Simulation summary

[HSE06] IrLi4O6Sn (space group C2): calculated direct band gap = 1.72 eV